Simulation summary

formula	symmetry	case	method	remark	result
Mg30NiVO32	P4/mmm	-	r²SCAN+U	-	ΔH_f -3.0 eV atom⁻¹
Sc2Ni	C2/m	-	r²SCAN	-	electronic density of states at the Fermi level N(E_F) 0.73 per eV per atom
YPdGe2	Cmcm	-	r²SCAN	-	volume-normalised absorption cross-section of a small spherical particle in water over 400–700 nm 17 μm²/μm³; volume-normalised absorption cross-section of a small spherical particle in water over 700–1350 nm 6.2 μm²/μm³
YbPt4Hg	F-43m	-	r²SCAN	-	Yb-site V_zz 0.00 ×10²¹ V/m²
Cs2SiS3	C2/m	hole-type charge carriers	r²SCAN + spin-orbit coupling	The holes are so heavy that they may hop rather than move in bands, which the calculation assumes	thermopower S with 1e+18 carriers/cm³ at 900 K 806 μV K⁻¹; thermopower S with 1e+19 carriers/cm³ at 900 K 608 μV K⁻¹; thermopower S with 1e+20 carriers/cm³ at 900 K 410 μV K⁻¹; thermopower S with 1e+21 carriers/cm³ at 900 K 211 μV K⁻¹
ScMg2Pd2Ga	Pmc2_1	-	r²SCAN	-	CIE 1976 lightness 83; a* (CIELAB colour) -1; CIELAB b* 5; CIELAB chroma C* 5
ilmenite-type CuVO3	R-3	interstitial H	r²SCAN with HSE06 band edges	-	(+1/0) charge transition level above the VBM 0.95 eV; (+1/0) charge transition level below the CBM 0.50 eV; (0/−1) charge transition level above the VBM 1.44 eV; (0/−1) charge transition level below the CBM 0.01 eV
F-43m ZnS (110) covered by Fm-3m CoSi2 (110)	-	-	r²SCAN+rVV10 with HSE06 band edges	this method failed a lab check: a barrier's change between two metals on one substrate	Schottky barrier Φ_n 1.11 eV; Schottky barrier Φ_p 2.29 eV
MnSc2TeO8	Cmmm	-	r²SCAN+U	-	1D u_rms(Mn) at 0 K 0.035 Å; 1D u_rms(Sc) at 0 K 0.040 Å; 1D u_rms(Te) at 0 K 0.027 Å; 1D u_rms(O) at 0 K 0.054 Å
SrSbF5	Pbcm	-	r²SCAN + spin-orbit coupling	-	valence-band spin splitting 0.00 meV; valence-band spin-splitting coefficient α 0.00 eV Å; spin splitting Δ_CB 0.00 meV; coefficient α of the linear-in-k spin splitting in the conduction band 0.00 eV Å
SrTb2O4	Pnma	calculated at 600 K	r²SCAN	-	lattice thermal conductivity 2.1 W m⁻¹ K⁻¹; lattice thermal conductivity without isotope scattering 2.1 W m⁻¹ K⁻¹; κ_ph with boundary scattering for 100 nm grains 1.8 W m⁻¹ K⁻¹; lattice thermal diffusivity α_L 0.79 mm²/s; isochoric heat capacity per unit volume 2.68 MJ/(m³ K); heat-capacity-weighted relative anharmonic linewidth (% of phonon frequency) 6.8
LaRhTe	P3m1	-	r²SCAN	-	shear modulus G 14.5 GPa; Young's modulus 41.4 GPa; Poisson ratio 0.43; volumetric mass density 8.31 g/cm³; bulk modulus (K) 89.3 GPa; universal anisotropy 27